Simulation summary

| compound | space group | system | method | remark | result |
|---|---|---|---|---|---|
| Sn3PbSeS3 | #38 | - | r2SCAN meta-GGA | - | atomic volume 26.2 Å³ per atom |
| SnCdAg2Se2S2 | #7 | - | r2SCAN+rVV10 | - | density 5.38 g/cm³; energy relative to the most stable decomposition products 13 meV per atom; atomisation energy per atom 3.25 eV per atom |
| CmMo2O7F | #13 | - | r2SCAN meta-GGA | - | 2p orbital population per O atom (occupied states) 4.7; occupied O 2p band center relative to the valence band maximum -2.92 eV; 2p orbital population per F atom (occupied states) 5.5; occupied F 2p band center relative to the valence band maximum -3.71 eV |
| Bi4Mg4Rb3K | #107 | - | PET-MAD-S 1.6 (machine-learned potential) | - | formation energy per atom -0.63 eV per atom |
| AmCs3F8 | #139 | - | r2SCAN meta-GGA | - | total magnetic moment per atom 0.33 μB per atom |
| Cr2CSn | P63/mmc | - | DFT (PBEsol) | without LO-TO splitting | highest Γ-point phonon frequency 675 cm^-1 |
| Ga3Mn6V | #11 | - | r2SCAN meta-GGA | - | 3d orbital population per V atom (occupied states) 3.9; centroid of the occupied V 3d PDOS (EF = 0) -2.04 eV; 3d orbital population per Mn atom (occupied states) 5.6; centroid of the occupied Mn 3d PDOS (EF = 0) -3.16 eV; 4s orbital population per Ga atom (occupied states) 1.3; centroid of the occupied Ga 4s PDOS (EF = 0) -7.25 eV |
| RuScB4 | #65 | - | r2SCAN meta-GGA | - | unsigned quadrupole coupling constant (QCC) of Ru 29.1 MHz; Ru NQR frequency ν_NQR (highest line) 8.62 MHz |
| cobalt distannide | #64 | - | r2SCAN meta-GGA | - | ρλ product along the least favorable axis 89.8 ×10⁻¹⁶ Ω m² |
| Cd3ZnS3Te | R3m | (11-20) surface, 12.4 Å film | HSE06 hybrid DFT | - | computed Eg 2.12 eV |
| rock-salt lanthanum monotelluride | #225 | - | PBEsol + spin-orbit coupling | - | temperature coefficient of resistance (TCR) at 300 K 0.34 % per K; volume resistivity at 77 K 5.1 μΩ cm; electrical resistivity ρ at 300 K of a 8 nm wire oriented along the most favourable of the three axes 36 μΩ cm; 300 K current-weighted mean free path of conduction electrons 6.1 nm; Drude lifetime τD at T = 300 K 8.4 fs; κe (Wiedemann–Franz, 300 K) 31 W/(m K) |
| In4La3 | #71 | - | r2SCAN meta-GGA | - | mean-field critical temperature 142 K; paramagnetic Curie temperature θp 142 K |